Cs2KVBr6 [Fm-3m], on the lattice of Cs2KVCl6 by DFT (PBEsol) -> spin polarization ratio near the Fermi energy 100 %, largest atomic spin magnetic moment 1.818 μB
YNiNpO6 [P-31c] by r2SCAN+U -> separation of the two highest valence bands in the VBM spin channel 0.08 eV
Ag2NiF4 [Pbam] by r2SCAN+U and HSE06 -> ω_LO,max 464 cm^-1
CoRuZnSn [F-43m] by r2SCAN meta-GGA -> V/N 14 Å3/atom
Cu2MgSiTe4 [I-42m] by r2SCAN+rVV10 -> m_e* (∥ ab) 0.34 mₑ, electron effective mass along c 0.57 mₑ
Tl2GaTiBr6 [P-1] by HSE06 hybrid DFT -> calculated band gap E_g 2.4 eV
SrCaNi2As2 [P-3m1] by r2SCAN meta-GGA -> interband part of Im ε(ω) at a photon energy of 0.5 eV 2.7, interband part of Im ε(ω) at a photon energy of 0.75 eV 29, interband part of Im ε(ω) at a photon energy of 1 eV 10, interband part of Im ε(ω) at a photon energy of 1.25 eV 12, interband part of Im ε(ω) at a photon energy of 1.5 eV 11, interband part of Im ε(ω) at a photon energy of 2 eV 4.7
α-VO(SO4) [P4/n] by GW (G₀W₀@r2SCAN) -> calculated band gap E_g 3.5 eV
Bi2ZnO5 [Pbca] by r2SCAN meta-GGA -> V_zz at the Zn nucleus -4.98 ×10²¹ V/m², η_Q(Zn) 0.57, absolute value of eQV_zz/h at the zinc nucleus 14.7 MHz, highest nuclear quadrupole resonance frequency of zinc 4.17 MHz
YMnAl5 [P4/mmm] by r2SCAN meta-GGA -> width of the hyperbolic region 0.00 eV, interband ε_2 averaged over 800–2500 nm 41
PbTi2HfO6 [Fm-3m], at 8 GPa by r2SCAN meta-GGA (remark: doubtful) -> net magnetization 0.2 μB per atom
MgWS4 [P2/c] by r2SCAN meta-GGA -> V/N 20 Å3/atom
GeBi4Te7 [P-3m1], -2.4% uniaxial strain along [11-20] by DD-r2SCANH -> calculated band gap E_g 0.9 eV; vs measured: unstrained GeBi4Te7 (P-3m1): band gap 0.21 eV (electrical resistivity)
amorphous (SiO2)0.883(Al2O3)0.117 by r2SCAN meta-GGA (remark: a learned potential made the glass) -> energy of formation -2.928 eV per atom
chalcopyrite CuBS2, S-on-B antisite by HSE06 hybrid DFT (remark: further charges may be stable) -> (0/-) CTL above the VBM 1.09 eV, (0/-) CTL below the CBM 1.67 eV, (-/2-) CTL above the VBM 2.09 eV, (-/2-) CTL below the CBM 0.67 eV, (2-/3-) CTL above the VBM 2.37 eV, (2-/3-) CTL below the CBM 0.39 eV
YRuB4 [Pbam] by r2SCAN meta-GGA -> Re(ε) at 633 nm 10, imaginary relative permittivity (2nk) at 633 nm 15
Sc3Ru3Sn2Si [P-62m] by r2SCAN meta-GGA -> density of states at the Fermi level 0.28 per eV per atom
BaTiO3 [C2/c] by r2SCAN meta-GGA -> energy above the convex hull 136 meV atom⁻¹, cohesive energy per atom 6.32 eV per atom, calculated density 4.91 g/cm³; vs measured: BaTiO3 (perovskite, P4mm): density 6 g/cm³ (approximate)
Sc3RuSi3 [C2/m] by r2SCAN meta-GGA -> colour parameter L* 72, redness (a*) -1, b* -3, C* value in CIELAB color space 3
Cs7Au5H2 [Immm] by r2SCAN meta-GGA -> Au 5d contribution to N(E_F) in states per eV per Au atom 0.008, H 1s contribution to N(E_F) in states per eV per H atom 0.029
trechmannite AgAsS2 by r2SCAN meta-GGA -> rms displacement of Ag along c at 298 K 0.173 angstrom, √⟨u_⊥c²⟩ of Ag at 298 K 0.168 angstrom, rms displacement of As along c at 298 K 0.128 angstrom, √⟨u_⊥c²⟩ of As at 298 K 0.119 angstrom, rms displacement of S along c at 298 K 0.145 angstrom, √⟨u_⊥c²⟩ of S at 298 K 0.119 angstrom
Ta2Ir2InSb [I-42d] by r2SCAN meta-GGA -> absolute value of eQV_zz/h at the indium nucleus 16.0 MHz, highest nuclear quadrupole resonance frequency of indium 2.67 MHz, V_zz at the Sb nucleus 1.17 ×10²¹ V/m², η_Q(Sb) 0.00, absolute value of eQV_zz/h at the antimony nucleus 15.4 MHz, highest nuclear quadrupole resonance frequency of antimony 4.62 MHz
alpha-CaF2, -3% biaxial strain in the (110) plane by HSE06+BSE -> lowest direct exciton binding energy 1.294 eV, photon energy of the first optically allowed exciton resonance 8.375 eV, RI at 589 nm (incl. excitons) 1.576; vs measured: unstrained CaF2 (Fm-3m): exciton binding energy 1 eV (single crystal, from exciton peak to conduction band bottom, spectra accuracy about 0.6 eV, X-ray emission/quantum yield spectra), refractive index 1.4 (approximate)
Tb4YN3 [P6_3/mmc] by r2SCAN meta-GGA -> frequency of the highest optical mode at q = 0 neglecting LO–TO splitting 499 cm^-1, minimum optical vibrational frequency 18 cm^-1, vibrational frequency of yttrium moving in phase with its own copies 66 cm^-1
CaAt2 [P-3m1] by DFT (PBEsol) -> electron band mass 0.20 mₑ
PdSO3 [P2_1/m], at 300 K by r2SCAN+rVV10 -> ρc_v 2.04 MJ/(m³ K)
Mg9In4 [I4/m], neutral Mg-site vacancy (site 1 of 3), 39-atom cell, Mg-rich by DFT (PBEsol) (remark: doubtful) -> E_form 0.7 eV
Ta10W (001) [C2/m], 6.2 Å film by DFT (PBEsol) -> surface energy σ 3.1 J/m^2
Hf2Ni2GaBi [P-4m2] by r2SCAN meta-GGA -> hole eff. mass (directional harmonic avg.) 0.746 mₑ, VRH shear modulus G 78.80 GPa, isotropic Young's modulus in the Voigt–Reuss–Hill (VRH) scheme 198.0 GPa, c11 241.6 GPa, c12 85.83 GPa
TaMnPd6 [P4/mmm] by r2SCAN meta-GGA (remark: the magnetic order is undecided) -> net magnetization 0.6 μB per atom
Zr2RhIrGe2 [Pmc2_1] by r2SCAN meta-GGA -> V/N 17 Å3/atom
NaAlSnTe3Se [P1] by PET-OMat-S (machine-learned potential) -> formation energy per atom -0.5 eV per atom